[PET-MAD-S 1.6 (machine-learned potential)] Hg4CdS2Te3 (No. 8): volume of the conventional unit cell = 631.3 Å³, number of atoms in the cell = 20, volume per atom = 31.57 Å³
[AM05] Ni2Co2PdPt (No. 44): volume of the conventional unit cell (Z = 2) = 142.8 Å³
[OFR2] Sr3CaTa2O9 (P-3m1): volume of the conventional unit cell = 209.6 Å³, number of formula units Z = 1
[r²SCAN] ScKCs2F6 (No. 225): volume of the conventional unit cell (40 atoms) = 772.0 Å³